* Sr4BiNTe (I4mm, No. 107), at 300 K: r2SCAN+rVV10 cubic forces at classical thermal displacements percent of harmonic 17, four phonon percent of heat carrying phonons scattering 13, tunnelling percent of conductivity 5
* CaScGaS4 (Imma), at 300 K: r²SCAN cubic forces at classical thermal displacements percent of harmonic 20, four phonon percent of heat carrying phonons scattering 5, tunnelling percent of conductivity 4
* La3CuSnS7 (P63), at 300 K: r²SCAN cubic forces at classical thermal displacements percent of harmonic 19, four phonon percent of heat carrying phonons scattering 8, tunnelling percent of conductivity 9
* Al2TeS2 (I41md), at 600 K: r2SCAN+rVV10 cubic forces at classical thermal displacements percent of harmonic 24, four phonon percent of heat carrying phonons scattering 15, tunnelling percent of conductivity 6
* InGaAl2O6 (C2/c, No. 15), at 300 K: r²SCAN cubic forces at classical thermal displacements percent of harmonic 14, four phonon percent of heat carrying phonons scattering 6, tunnelling percent of conductivity 8
* CuNbO3 (P21/c, No. 14), at 300 K: r²SCAN cubic forces at classical thermal displacements percent of harmonic 18, four phonon percent of heat carrying phonons scattering 12, tunnelling percent of conductivity 20
* inverse perovskite Sr3SnO, at 600 K: r2SCAN+rVV10 cubic forces at classical thermal displacements percent of harmonic 20, four phonon percent of heat carrying phonons scattering 20, tunnelling percent of conductivity 10
* CaGeSiO5 (C2/c, No. 15), at 300 K: r²SCAN cubic forces at classical thermal displacements percent of harmonic 13, four phonon percent of heat carrying phonons scattering 8, tunnelling percent of conductivity 7